Simulation summary

Calculations on the gallium-hydrogen pair (Ga$_\text{Al}$–H$_\text{i}$) in corundum (Al$_{2}$O$_{3}$) with DFT-r2SCAN (remark: some electrons of Ga_Al–H_i(-2) may be the host's own) yield a charge-state transition level (2-/-) referenced to the VBM of 7.05 eV. Calculations on Y$_{3}$Ga$_{3}$Si$_{2}$ (space group Cmcm) with DFT-r2SCAN yield a spectral reflectance R(λ) at 450 nm of 50 %, a spectral reflectance R(λ) at 550 nm of 51 %, a spectral reflectance R(λ) at 633 nm of 51 % and a spectral reflectance R(λ) at 650 nm of 52 %. With DFT-r2SCAN, we obtain for dolomite CaMg(CO3)2 (space group R-3) a 298 K rms displacement ⟨u_c²⟩^(1/2) of calcium atoms of 0.085 angstrom, a Ca RMS displacement ⊥ c at 298 K of 0.091 angstrom, a 298 K rms displacement ⟨u_c²⟩^(1/2) of magnesium atoms of 0.086 angstrom, a Mg RMS displacement ⊥ c at 298 K of 0.078 angstrom, a 298 K rms displacement ⟨u_c²⟩^(1/2) of carbon atoms of 0.084 angstrom and a C RMS displacement ⊥ c at 298 K of 0.076 angstrom. With r²SCAN+U, we obtain for Mn$_{2}$VO$_{3}$(PO$_{4}$) (space group Cm) a closest P–O contact distance of 1.53 angstrom, a closest V–O contact distance of 1.70 angstrom and a closest Mn–O contact distance of 2.07 angstrom. With DFT-r2SCAN, we obtain for the 119Sn Mössbauer spectrum of SnB5O7F3 (space group Cmc21) a Sn isomer shift relative to CaSnO$_{3}$ or SnO$_{2}$ of 4.69 mm/s, a Mössbauer quadrupole splitting of tin of -0.50 mm/s, a V$_{zz}$ at the Sn nucleus of 5.76 ×10²¹ V/m² and a tin electric field gradient (EFG) asymmetry parameter of 0.49. With DFT-r2SCAN, we obtain for YWN$_{3}$ (space group Pm) (calculated at 600 K) a median mean free path (MFP) of heat-conducting phonons of 28 nm, a median v$_{g}$ of heat-carrying phonons of 3.2 km/s and a median lifetime of the phonons responsible for heat conduction of 7.9 ps. With MACE-MPA-0 (machine-learned potential), we obtain for NaLi$_{2}$MoF$_{6}$ (space group R-3) (uniaxial strain ∥ [0001]: -3%) a lowest ω$_{opt}$(Γ) (< 0 if imaginary) of 107.7 cm^-1. Calculations on RuPS (space group P2$_{1}$) with DFT-r2SCAN yield an elastic constant C$_{44}$ of 108 GPa, an elastic constant C$_{55}$ of 108 GPa, an elastic constant C$_{66}$ of 121 GPa, an elastic constant C$_{15}$ of 13.4 GPa, an elastic constant C$_{25}$ of -15.2 GPa and an elastic constant C$_{35}$ of -33.3 GPa. Calculations on interstitial zinc diffusion in rock-salt MgO (space group Fm-3m) (q = 0) with DFT-r2SCAN yield a migration barrier for 3D percolation of 0.87 eV. With r²SCAN+rVV10, we obtain for AuAlTe$_{2}$ (space group Cc) an elastic constant C$_{46}$ of -2.1 GPa. Calculations on Mg$_{2}$Pd$_{2}$TeSeO$_{12}$ (space group C2) with DFT-PBEsol yield a mean atomic volume of 11 Å³ per atom. With DFT-r2SCAN, we obtain for Eu2SiO3Cl2 (space group I4/m) (at 300 K) a frequency below which phonons contribute 50% of κ$_{L}$ of 31 cm^-1 and a frequency below which phonons contribute 90% of κ$_{L}$ of 118 cm^-1. Calculations on C$_{14}$H$_{20}$CoCuN$_{4}$O$_{12}$ (space group P-1) with r²SCAN+rVV10 yield an E$_{f}$ of -0.5 eV atom⁻¹. With r²SCAN+SOC, we obtain for hole transport in Pb$_{2}$VO$_{2}$F$_{5}$ (space group P-1) a S (600 K, doping 1e+18 cm⁻³) of 727 μV/K, a S (600 K, doping 1e+19 cm⁻³) of 528 μV/K, a S (600 K, doping 1e+20 cm⁻³) of 331 μV/K and a S (600 K, doping 1e+21 cm⁻³) of 138 μV/K. Calculations on Zr2Pd3Au4 (space group C2/m) with DFT-r2SCAN yield a spectral reflectance R(λ) at 450 nm of 51 %, a spectral reflectance R(λ) at 550 nm of 49 %, a spectral reflectance R(λ) at 633 nm of 50 % and a spectral reflectance R(λ) at 650 nm of 51 %. Calculations on antisite selenium on the sulfur sublattice (Se$_\text{S}$) in Cd$_{2}$SeS (space group P-4m2) (in the growth environment that most promotes this defect) with r²SCAN+rVV10 with HSE06 band edges yield a ΔE$_{f}$(q = +2) with the Fermi energy at the VBM of 0.94 eV and a ΔE$_{f}$(q = 0) with the Fermi energy at the VBM of 0.03 eV.